Simulation summary

diantimony tritelluride (#62), ultrathin sheet, 1 layer by PET-OMat-S+D3(BJ) (machine-learned potential) → cleavage energy 0.4 J/m²
Ba₂Pd₂Pb (#15) by DFT-r2SCAN → magnetic moment 0.0 μB per atom
TaSnSe₄ (#10), ultrathin sheet, 2 layers by DFT (LDA) (remark: doubtful: it includes the strain energy of another functional's geometry) → cleavage energy 0.3 J/m²
Zr₂Ti₂Cu₃ (#191) by linear response in PBEsol → electron-phonon coupling λ 0.84
SnSiO₄ (#65), -0.5% biaxial strain in the (001) plane by DFT-PBEsol → lattice constant a 6.244 Å, lattice constant b 6.405 Å, lattice constant c 2.966 Å, density 5.901 g/cm³, mean distance to the nearest neighbour 1.835 Å, shortest distance from Si to its first shell of neighbours 1.752 Å
half-Heusler VRuSb by DFT-r2SCAN → volume 18 Å³ per atom
In₃Ga₃As₄Sb₂ (#156), Sb-site Te (next to 4 Ga), 1 in 6 by PBEsol+D3(BJ) (remark: doubtful: it includes the strain energy of another functional's geometry) → substitution energy 0.2 eV
rock-salt scandium monoarsenide by DFT-PBEsol → lattice constant a 5.411 Å, density 5.027 g/cm³, mean distance to the nearest neighbour 2.705 Å, shortest distance from As to its first shell of neighbours 2.705 Å, longest distance from As to its first shell of neighbours 2.705 Å; vs expt.: a = 5.49 Å (rock-salt)